PET-MAD-S 1.6 (machine-learned potential) predicts that rock-salt InAs [Fm-3m] has a unit-cell volume (8 atoms) of 183.8 Å³. DFT-r2SCAN predicts that Am₅Ta₂O₁₂ [C2/m, No. 12] has a unit-cell volume (Z = 2) of 563.9 Å³. DFT-r2SCAN predicts that Ba₂PdTiO₆ [Fm-3m, No. 225] has a unit-cell volume of 512.8 Å³ and a number of formula units Z of 4. DFT-PBEsol predicts that Na₂AlBC₂ [P-6m2, No. 187] (remark: doubtful) has a unit-cell volume of 74.85 Å³, a number of formula units Z of 1 and a volume per atom of 12.48 Å³. DFT-PBEsol gives Na₄Pt₂S₂TeSe [Cm, No. 8] a unit-cell volume of 448.2 Å³, a number of formula units Z of 2 and a volume per atom of 22.41 Å³. DFT-PBE predicts that Np₃Os₄Pt₅ [R3m, No. 160] has a unit-cell volume (hexagonal axes, 36 atoms) of 653.4 Å³. AM05 gives PbS [R3m] a unit-cell volume (hexagonal axes, 18 atoms) of 563.8 Å³ and a volume per atom of 31.32 Å³. DFT-r2SCAN predicts that Mo₄AlCP₂ [P-3m1, No. 164] has a unit-cell volume (8 atoms) of 113.0 Å³ and a volume per atom of 14.12 Å³. DFT-r2SCAN gives LaScO3 [R-3] a unit-cell volume (hexagonal axes, 30 atoms) of 431.0 Å³ and a volume per atom of 14.37 Å³. DFT-r2SCAN gives LaPaGe2O8 [I-4m2] a unit-cell volume (24 atoms) of 336.2 Å³. r2SCAN+U gives Fe₃Mo₂F₁₅ [C2/m, No. 12] a unit-cell volume (Z = 4) of 1368 Å³. optB86b-vdW predicts that InGaSeTe [P-3m1, No. 164] has a unit-cell volume of 240.7 Å³, a number of atoms in the cell of 8 and a volume per atom of 30.09 Å³. DFT-PBEsol predicts that SbTe [P-3m1, No. 164] has a unit-cell volume of 373.0 Å³ and a number of formula units Z of 6. optPBE-vdW predicts that TiN has a unit-cell volume (8 atoms) of 77.36 Å³. DFT-r2SCAN predicts that SrNi12B6 [R-3m] has a unit-cell volume (hexagonal axes, 57 atoms) of 578.0 Å³. DFT (LDA) gives Cr4In [I4/m] a unit-cell volume of 124.7 Å³ and a number of formula units Z of 2. SevenNet-l3i5 (machine-learned potential) predicts that LaY₃Sc₄Sb₄ [I4mm, No. 107] has a unit-cell volume (Z = 2) of 641.0 Å³. DFT-r2SCAN gives V₆IrRh [Pm-3, No. 200] a unit-cell volume of 107.6 Å³ and a number of formula units Z of 1. PET-OMat-S (machine-learned potential) predicts that Pt₃Cu₅ [I-4m2, No. 119] has a unit-cell volume (16 atoms) of 213.6 Å³. DFT-r2SCAN gives NaCuTe [P63/mmc] a unit-cell volume (6 atoms) of 143.3 Å³ and a volume per atom of 23.89 Å³. MACE-MPA-0 (machine-learned potential) gives Ca₂HgPb [Fm-3m, No. 225] a unit-cell volume (Z = 4) of 462.3 Å³. DFT-r2SCAN gives CsPb₂BiO₆ [C2/m, No. 12] a unit-cell volume of 446.4 Å³ and a number of atoms in the cell of 20. r2SCAN+rVV10 predicts that AlGeTe [R-3m, No. 166] has a unit-cell volume (hexagonal axes) of 506.0 Å³, a number of atoms in the cell of 18 and a volume per atom of 28.11 Å³. DFT-PBEsol predicts that Au5Sn [C2] has a unit-cell volume (12 atoms) of 214.6 Å³ and a volume per atom of 17.88 Å³. r2SCAN+rVV10 predicts that Mg6TiO8 [Fm-3m] has a unit-cell volume of 594.1 Å³ and a number of atoms in the cell of 60. DFT-HSE06 gives wurtzite BeO a unit-cell volume of 27.30 Å³ and a number of atoms in the cell of 4. DFT-r2SCAN predicts that MnGe [P6/mmm, No. 191] has a unit-cell volume (6 atoms) of 91.32 Å³ and a volume per atom of 15.22 Å³. DFT-HSE06 gives HgBe3Te4 [Amm2] a unit-cell volume (16 atoms) of 406.8 Å³. MACE-MPA-0+D3(BJ) (machine-learned potential) gives Bi2RuTiO6 [R-3m] a unit-cell volume (hexagonal axes, Z = 3) of 383.4 Å³ and a volume per atom of 12.78 Å³. DFT-r2SCAN gives CdBeO₂ [Pca2₁, No. 29] a unit-cell volume of 800.0 Å³, a number of formula units Z of 20 and a volume per atom of 10.00 Å³. DFT-r2SCAN gives BaHgGe [P6₃/mmc, No. 194] a unit-cell volume of 182.6 Å³ and a number of formula units Z of 2. DFT-PBEsol predicts that Ga₄Sb₃As [P-43m, No. 215] has a unit-cell volume of 216.2 Å³, a number of formula units Z of 1 and a volume per atom of 27.02 Å³.